SrPb2SnCl8 (space group Pmmm) was studied in r2SCAN+rVV10 shifted to the HSE06 gap, where its refractive index at 589 nm for light polarized along a equals 2.09, its index of refraction along b at a wavelength of 589 nm equals 2.10 and its refractive index along the c axis at 589 nm equals 2.10.

Within r2SCAN shifted to the HSE06 gap, rhombohedral Ba4La2Ti3Nb2O18 (space group R-3m) is found to have an ordinary refractive index at 589 nm of 2.30 and a refractive index along the c axis at 589 nm of 2.22.

Within r2SCAN+rVV10 shifted to the HSE06 gap, NaCmTe2 (space group R-3m) is found to have an ordinary refractive index at 589 nm of 3.34 and a refractive index along the c axis at 589 nm of 2.84.

monoclinic Mg2NiNb2O8 (space group C2/c) was studied in r2SCAN+U shifted to the HSE06 gap, where its index of refraction along b at a wavelength of 589 nm equals 2.10, its refractive index at 589 nm for light polarized at 32° to a equals 2.12 and its n (λ = 589 nm, E at 31° to c) equals 2.16.

Within r2SCAN shifted to the HSE06 gap, tetragonal Li2TiGeO5 (space group P4/nmm) is found to have an ordinary refractive index at 589 nm of 1.83 and a refractive index along the c axis at 589 nm of 1.91.

rhombohedral Na2BaPbBr6 (space group R3) was studied in r2SCAN+rVV10 shifted to the HSE06 gap, where its ordinary refractive index at 589 nm equals 1.93 and its refractive index along the c axis at 589 nm equals 1.90.

Within r2SCAN shifted to the HSE06 gap, rhombohedral TlAsS2O8 (space group R-3) is found to have an ordinary refractive index at 589 nm of 1.91 and a refractive index along the c axis at 589 nm of 1.92.

Within r2SCAN+U shifted to the HSE06 gap, monoclinic MgMnAs2O7 (space group P21/c) is found to have a refractive index at 589 nm for light polarized at 57° to a of 1.77, a n (λ = 589 nm, E at 30° to c) of 1.79 and an index of refraction along b at a wavelength of 589 nm of 1.80.

monoclinic CuSnF6 (space group C2/c) was studied in r2SCAN shifted to the HSE06 gap, where its refractive index at 589 nm for light polarized at 3° to a equals 1.47, its index of refraction along b at a wavelength of 589 nm equals 1.49 and its refractive index n for 589 nm light polarised almost normal to the a–b plane equals 1.50.

orthorhombic LiPbUS4 (space group Imma) was studied in r2SCAN shifted to the HSE06 gap, where its refractive index at 589 nm for light polarized along a equals 3.26, its index of refraction along b at a wavelength of 589 nm equals 3.09 and its refractive index along the c axis at 589 nm equals 3.28.

Within r2SCAN+rVV10 shifted to the HSE06 gap, monoclinic CmAtBr2 (space group C2/m) is found to have a n (λ = 589 nm, E at 32° to c) of 1.95, a refractive index at 589 nm for light polarized at 46° to a of 2.05 and an index of refraction along b at a wavelength of 589 nm of 2.06.

Within r2SCAN+U shifted to the HSE06 gap, monoclinic K2InUBr6 (space group C2/m) is found to have a refractive index at 589 nm for light polarized at 4° to a of 1.88, an index of refraction along b at a wavelength of 589 nm of 1.88 and a refractive index n for 589 nm light polarised almost normal to the a–b plane of 1.90.

tetragonal Tl2ReCl5F (space group I4mm) was studied in r2SCAN+rVV10 shifted to the HSE06 gap, where its ordinary refractive index at 589 nm equals 2.11 and its refractive index along the c axis at 589 nm equals 2.06.

triclinic C32H28Cl2CuN4 (space group P-1) was studied in r2SCAN+rVV10 shifted to the HSE06 gap, where its index of refraction at 589 nm along a principal axis tilted 21° from b equals 1.71, its n (λ = 589 nm, E at 40° to c) equals 1.90 and its n (λ = 589 nm, E at 51° to c) equals 1.95.

tetragonal Ti2Ni2GaBi (space group I-42d) was studied in r2SCAN shifted to the HSE06 gap + spin-orbit coupling, where its ordinary refractive index at 589 nm equals 4.76 and its refractive index along the c axis at 589 nm equals 4.31.

Within r2SCAN+U shifted to the HSE06 gap, tetragonal KCoTiO4 (space group I-4) is found to have an ordinary refractive index at 589 nm of 1.91 and a refractive index along the c axis at 589 nm of 1.86.